Calculated properties

Fe4CoGe2 (space group R-3m, no. 166) / MACE-MPA-0 (machine-learned potential) / softest optical mode frequency at q = 0 (negative if unstable): 101.6 cm^-1
LiNpO2(PO4) (space group P-1, no. 2) / r2SCAN / energy above hull (E_hull): 0.0 meV atom⁻¹ / cohesive energy per atom: 5.67 eV atom⁻¹ / volumetric mass density: 5.12 g/cm3 / formation energy with SOC: -2.758 eV atom⁻¹
Rh5Zn4Si (space group P4/mmm, no. 123) / r2SCAN / E_f: -0.6 eV atom⁻¹
SrW31 (space group Fm-3m) / r2SCAN / shear modulus: 140 GPa / E-modulus: 362 GPa